HSE06 + SOC gives monoclinic HfTiSe4 (P2/m) a 300 K intrinsic carrier concentration of 6.8e+16 cm^-3, a 600 K intrinsic carrier concentration of 3.6e+18 cm^-3 and a 900 K intrinsic carrier concentration of 2e+19 cm^-3.
r2SCAN gives orthorhombic Cd2ZnS3 (Imm2) a vibrational free energy at 50 K of 33 meV atom⁻¹, a vibrational free energy at 100 K of 29 meV atom⁻¹, a vibrational free energy at 298 K of -22 meV atom⁻¹, a vibrational free energy at 600 K of -158 meV atom⁻¹ and a vibrational free energy at 1000 K of -397 meV atom⁻¹.
r²SCAN+rVV10 predicts that orthorhombic CaTiO3(001) on a cubic CdTe(110) substrate has a work of separation of 0.464 J/m² and a closest atomic contact across the interface of 2.21 angstrom.
r²SCAN+U+rVV10 predicts that monoclinic Co(NH3)2Cl2 (C2/m) has a me* (DOS) of 22 mₑ, a CB effective density of states at 300 K of 2.6e+21 cm^-3, a separation between the lowest conduction band and the next one of the same spin of 0.00 eV, a hole effective mass mh* of 5.6 mₑ, a mh* (DOS) of 10 mₑ and an effective density of states for holes at T = 300 K of 8.5e+20 cm^-3.
r2SCAN predicts that Cs3KAu2P2 (Pm) has an E_form of -0.57 eV per atom.
r2SCAN predicts that ZnGa2O4 spinel has a mean αL (1000 K) of 8.8 ppm/°C and a mean αL (1300 K) of 8.9 ppm/°C.
r2SCAN predicts that Y2ScPt6Pd3 (C2/m) (-0.75% biaxial strain in the (010) plane) has an average volume per atom of 16.6 Å³ per atom.
r²SCAN+rVV10 predicts that monoclinic C8H10N2O3 (Cc) has a second-order elastic constant C44 of 8.6 GPa, a second-order elastic constant C55 of 8.2 GPa, a second-order elastic constant C66 of 3.4 GPa, a second-order elastic constant C15 of 4.0 GPa, a second-order elastic constant C25 of 2.4 GPa and a second-order elastic constant C35 of 2.2 GPa.
r2SCAN gives tetragonal Y4HfC9 (I4/mmm) an average volume per atom of 13.6 Å³ per atom.
r2SCAN predicts that LiBaAlAs2 (C2/m) has a splitting of the top two valence bands of 0.01 eV.
HSE06 gives Gd3MnGaS7 (P63) a high-frequency dielectric constant ε∞ of 6.55, a refraction index of 2.56, a birefringence magnitude of 0.040, a sub-bandgap reflectance of 0.192 and a clamped-ion polarisability of 39.5 Å³ per formula unit.
r²SCAN+rVV10 gives Ba5Pd4Cu4 (Immm) a shear modulus G of 19 GPa and a modulus of elasticity of 50 GPa.
r²SCAN+rVV10 predicts that tetragonal InAlSb2 (P-4m2) has a distance to the convex hull of 8 meV atom⁻¹, a cohesive energy of 3.21 eV per atom, a crystal density of 5.04 g cm⁻³ and a heat of formation with spin-orbit effects included of -0.213 eV per atom.
r²SCAN+rVV10 predicts that monoclinic C18H12 (P21/c) has an average C Bader charge of -0.04 e and an average H Bader charge of 0.06 e.
HSE06 with r²SCAN's spin-orbit shift predicts that a Bi2Se3/HfS2 heterobilayer has a calculated band gap of the bottom layer of 2.01 eV and a calculated band gap of the top layer of 0.915 eV.
r2SCAN predicts that monoclinic Pt3Ge (C2/m) has a real part of the dielectric function at 633 nm of 6.5 and an ε″(633 nm) of 32.